1. Cl1 Pa1 Se2 (space group P2_1/m): DFT-r2SCAN cell volume V 228.1 Å³, number of atoms in the cell 8
2. Ba3SrHf2S8 (space group C2): MACE-MPA-0 (machine-learned potential) cell volume V 864.5 Å³, number of formula units Z 2
3. rutile GeO2 (space group P42/mnm): vdW-DF-C09 cell volume V (Z = 2) 58.28 Å³
4. Pb1 S6 Sr1 Ti2 (space group P4/mmm): PET-MAD-S 1.6 (machine-learned potential) cell volume V (Z = 1) 217.0 Å³
5. Co1 Pt2 (space group P6_3mc): DFT-PBEsol cell volume V 82.86 Å³, number of atoms in the cell 6, volume per atom 13.81 Å³
6. InGaPAs (space group Pm): DFT-PBEsol cell volume V 191.1 Å³, number of atoms in the cell 8
7. HfNb2IrO8 (space group Cmmm): DFT-r2SCAN cell volume V 282.2 Å³, number of atoms in the cell 24
8. Ga4NP2As (space group Pmm2): DFT-PBEsol cell volume V 145.0 Å³, number of atoms in the cell 8, volume per atom 18.13 Å³
9. Pd1 Rh5 Ti6 (space group Immm): DFT-r2SCAN cell volume V (24 atoms) 356.4 Å³
10. HgPbSeTe (space group R3m): PET-OMat-S (machine-learned potential) cell volume V (hexagonal axes) 460.3 Å³, number of formula units Z 3, volume per atom 38.36 Å³
11. zirconium disilicide (space group Fddd): DFT-r2SCAN cell volume V (Z = 8) 397.7 Å³
12. SrLiP (space group P63/mmc): PET-OMat-S (machine-learned potential) cell volume V (Z = 2) 133.8 Å³, volume per atom 22.30 Å³
13. Ag1 Al6 Cu1 Nb4 (space group C2/m): SOGGA cell volume V (24 atoms) 375.7 Å³
14. Ni5Al3 (space group Pbam): MEAM (force field) (remark: doubtful: it relaxed to a cell whose proportions differ from the given one's by over 8%) cell volume V 187.0 Å³, number of atoms in the cell 16
15. MgC4N6 (space group Pnnm): r2SCAN+rVV10 cell volume V 314.8 Å³, number of atoms in the cell 22, volume per atom 14.31 Å³
16. Br2 Cl1 Cr1 (space group C2/m): r2SCAN+rVV10 cell volume V 405.1 Å³, number of atoms in the cell 16
17. rubidium hexafluorohafnate (space group Fm-3m): PET-MAD-S 1.6 (machine-learned potential) cell volume V (36 atoms) 667.1 Å³
18. NbZr3SnO10 (space group R3m): MACE-MPA-0 (machine-learned potential) cell volume V (hexagonal axes) 520.6 Å³, number of atoms in the cell 45, volume per atom 11.57 Å³
19. Mn1 P2 Pd1 Zr4 (space group Pm): DFT-PBEsol cell volume V 137.4 Å³, number of formula units Z 1
20. Ga2 Ge2 Se5 (space group P-3m1): DFT (LDA) cell volume V (Z = 1) 188.9 Å³
21. O7 Ti2 W1 (space group P2_1): r2SCAN+rVV10 cell volume V 434.0 Å³, number of formula units Z 4
22. Pb2 Se6 Sr1 U1 (space group R3): r2SCAN+rVV10 cell volume V (hexagonal axes, 30 atoms) 940.5 Å³
23. Cs1 Ni1 S2 (space group R-3m): DFT-r2SCAN cell volume V (hexagonal axes, 12 atoms) 263.0 Å³
24. Al1 Ga1 In2 O6 (space group R3): PBE+D3(BJ) cell volume V (hexagonal axes) 332.4 Å³, number of atoms in the cell 30
25. AuInTe2 (space group P-6m2): PBE+D4 cell volume V (Z = 3) 410.6 Å³, volume per atom 34.21 Å³
26. S2 Sn1 Tl1 (space group R-3): DFT-r2SCAN cell volume V (hexagonal axes, Z = 9) 902.2 Å³, volume per atom 25.06 Å³
27. Te4 W1 Zr1 (space group Pmn2_1): PBE+D3(BJ) cell volume V (12 atoms) 312.4 Å³
28. Co2 Fe1 Ga4 (space group R-3m): DFT-r2SCAN cell volume V (hexagonal axes, 21 atoms) 275.7 Å³
29. Au2 Y2 Zn15 (space group R-3m): DFT-r2SCAN cell volume V (hexagonal axes) 903.4 Å³, number of formula units Z 3
30. B1 In3 N2 P2 (space group P3m1): AM05 cell volume V (8 atoms) 137.1 Å³
31. Au5 Mn2 Pd5 (space group C2/m): DFT-r2SCAN cell volume V (Z = 2) 383.3 Å³, volume per atom 15.97 Å³
32. Ge4 Pb1 Si3 (space group P3m1): MACE-MPA-0 (machine-learned potential) cell volume V (16 atoms) 384.9 Å³